First-principles data

formula, space group, system, theory, remark, result
La2MgO4, P42/ncm, -, r2SCAN meta-GGA, -, net moment 0.0 μB/atom
WReCo2, Amm2, "double counting: fixed, bands: pbesol, kelvin: 600", "PBEsol+DMFT at 600 K with a fixed double counting, paramagnetic", -, "paramagnet's gap by DMFT 0.0 eV; mass enhancement by DMFT 1.60; electronic heat capacity coefficient γ by DMFT, per formula unit 19.2 mJ/(mol K²); lasting local moment by DMFT 0.40 μB; largest instantaneous local moment along one axis by DMFT 1.53 μB"
Pb2Zn3S2Se3, Imm2, -, r2SCAN meta-GGA, without LO-TO splitting, top optical phonon 291 cm-1
PbGa2Br8, C2/m, -, r2SCAN+rVV10, -, distance to the next valence band 0.07 eV
α-FeP4, P21/c, -, r2SCAN meta-GGA, -, strongest infrared line 364 cm-1; strongest infrared line's intensity 455 km/mol; total infrared intensity 1986 km/mol; highest polar longitudinal frequency 521 cm-1
Sr4Ni3Bi8, P-4m2, -, r2SCAN+rVV10, -, volume 29 Å³/atom
Y2Zr2O7 pyrochlore, -, holes, r2SCAN+SOC, -, Seebeck coefficient at 600 K (doping 1e+18 per cm³) 806 μV/K; Seebeck coefficient at 600 K (doping 1e+19 per cm³) 607 μV/K; Seebeck coefficient at 600 K (doping 1e+20 per cm³) 409 μV/K; Seebeck coefficient at 600 K (doping 1e+21 per cm³) 211 μV/K
Li2Hf2RhPtAlSn, R3m, -, r2SCAN meta-GGA, -, calculated band gap 1.5 eV
Y3PdNiCuSi3, P-6, "(0001) plane strained biaxially by +2.4%, remaining dimensions unchanged", HISS, -, "density of states within about 0.2 eV of the Fermi level 0.212 states/eV per atom; energy relative to the unstrained cell 14.34 meV/atom; mean in-plane stress, positive in tension 5.170 GPa"
zinc-blende GaAs, F-43m, "tantalum diffusing interstitially, +2 charge state, unpaired electrons: 3", r2SCAN meta-GGA, "If the spin changes on the way, to 1 unpaired electrons, the barrier in r2SCAN could be as low as 1.73 eV", migration barrier (in all three dimensions) 1.83 eV
B3N2P, Imm2, "(100) plane strained biaxially by +3.6%, remaining dimensions unchanged", SOGGA11, -, lowest optical phonon at the zone centre (negative if imaginary) 353.6 cm⁻¹
MnFe3P4, Pm, -, r2SCAN meta-GGA, -, shear modulus 132 GPa; Young's modulus 310 GPa; Poisson ratio 0.17; density 6.23 g/cm³; hydrostatic bulk modulus 155 GPa; universal anisotropy index 0.32
amorphous Al64Y36 oxide, -, -, r2SCAN+rVV10, a learned potential made the glass, density 3.961 g/cm³; Young's modulus 121.603 GPa; mean coordination of the cations 5.129; mean bond length 2.026 Å; formation energy -3.458 eV/atom
Ta3Cu, Pm-3n, -, DFT-LDA, -, Poisson's ratio (Hill average) 0.322; longitudinal speed of sound in a polycrystal 4.552 km/s; transverse speed of sound in a polycrystal 2.331 km/s; elastic Debye temperature 309.5 K
CuAu-ordered CuInTe2, P-4m2, -, r2SCAN+SOC, "The undoped crystal's own electrons and holes change the coefficient by 10 μV/K or more up to 10¹⁸ per cm³ at 300 K, up to 10¹⁹ at 600 K and up to 10²⁰ at 900 K, and the second set's often at heavier doping and lower temperature too. Those values, of which some even have their sign reversed, hang on the gap, and on giving electrons and holes the same relaxation time. r2SCAN usually makes a gap too narrow. HSE06 gives these bands a gap of 0.63 eV", "undoped conductivity over relaxation time (a, 300 K) 0.023 ×10¹⁸ per Ω m s; undoped conductivity over relaxation time (a, 600 K) 0.52 ×10¹⁸ per Ω m s; undoped conductivity over relaxation time (a, 900 K) 1.9 ×10¹⁸ per Ω m s; undoped conductivity over relaxation time (c, 300 K) 0.023 ×10¹⁸ per Ω m s; undoped conductivity over relaxation time (c, 600 K) 0.50 ×10¹⁸ per Ω m s; undoped conductivity over relaxation time (c, 900 K) 1.8 ×10¹⁸ per Ω m s"
Li2SrSnS4, I-42m, T = 600 K, r2SCAN meta-GGA, -, median free path (heat carriers) 7.6 nm; median speed (heat carriers) 2.4 km/s; median lifetime (heat carriers) 2.8 ps
Zr4Ti2C3Sb3, C2/c, -, r2SCAN meta-GGA, -, mean Bader charge (Zr) 1.64 e; mean Bader charge (Ti) 1.51 e; mean Bader charge (C) -2.17 e; mean Bader charge (Sb) -1.03 e
HfVF6, C2/m, -, r2SCAN+U, -, electron mass (normal to the bc plane) 1.3 m_e; electron mass (along b) 1.8 m_e; electron mass (along c) 1.8 m_e
Mg5Ga2O8, P-3m1, nonmagnetic calculation, r2SCAN meta-GGA, -, volume 10 Å³/atom
CaRh2GeSi, I4mm, -, r2SCAN meta-GGA, -, resistivity times mean free path along worst axis 20.0 ×10⁻¹⁶ Ω m²
LaZrSb3, Pbcm, -, r2SCAN+rVV10, -, mean Bader basin volume (La) 23.6 Å³; mean Bader basin volume (Zr) 16.1 Å³; mean Bader basin volume (Sb) 33.8 Å³
In3GaP3Sb, Amm2, -, r2SCAN meta-GGA, -, energy of formation -0.3 eV/atom
MgZnTe2, Pmn21, -, r2SCAN+rVV10, -, mean on site force constant (Mg) 86 N/m; mean on site force constant (Zn) 80 N/m; mean on site force constant (Te) 107 N/m
Sc2Zr3NbN6, C2/m, -, r2SCAN meta-GGA, -, colour CIELAB (L*) 91; colour CIELAB (a*) -6; colour CIELAB (b*) 24; colour CIELAB (C*) 25
Sc2ZrZn, Imm2, -, r2SCAN meta-GGA, -, reflectance (450 nm) 55 %; reflectance (550 nm) 53 %; reflectance (633 nm) 54 %; reflectance (650 nm) 55 %
C28H26N2Te2, P-1, -, r2SCAN+rVV10, -, nearest neighbours (C–H) 1.08 Å; nearest neighbours (N–N) 1.27 Å; nearest neighbours (C–C) 1.38 Å; nearest neighbours (C–N) 1.39 Å; nearest neighbours (C–Te) 2.10 Å
B-Ta2O5, -, platinum interstitial (Pt_i), HSE06 hybrid DFT, further charges may be stable, transition level above valence band (+5/+4) 0.11 eV; transition level below conduction band (+5/+4) 4.59 eV; transition level above valence band (+4/+2) 2.45 eV; transition level below conduction band (+4/+2) 2.25 eV; transition level above valence band (+2/0) 2.86 eV; transition level below conduction band (+2/0) 1.84 eV
Ca2Ir2ZnAl3, Cm, -, r2SCAN meta-GGA, -, width of hyperbolic range 0.00 eV; mean interband ε2 from 800 to 2500 nm 31
HfNi2Cu, Pmmn, -, r2SCAN meta-GGA, -, field gradient Vzz (Hf) 5.71 ×10²¹ V/m²; field gradient's asymmetry (Hf) 0.14; quadrupole coupling size (Hf) 465 MHz; highest NQR line (Hf) 99.5 MHz; field gradient Vzz (Ni) -0.81 ×10²¹ V/m²; field gradient's asymmetry (Ni) 0.73
Sr2SnSe3, Immm, -, HSE06+SOC, -, undoped Seebeck coefficient (900 K) -339 μV/K
BeO2, Pa-3, -1% isotropic strain within the (001) plane, r2SCAN+D3(BJ)-ATM, -, lowest optical phonon at the zone centre (negative if imaginary) 336.6 cm⁻¹; mean electronic relative permittivity 3.524; long-wavelength refractive index (mean over directions) 1.877
NaGa3Te5, R32, -, r2SCAN+SOC, -, valence spin splitting 0.00 meV; valence spin splitting coefficient α 0.10 eV Å; conduction spin splitting 76 meV